As₂Cd [I4₁22, tetragonal] by HSE06 => unit cell volume (12 atoms) 305.9 Å³
Ag3Cu2NiSn2 [Pm] by PET-OMat-S (machine-learned potential) => volume of the unit cell (8 atoms) 134.0 Å³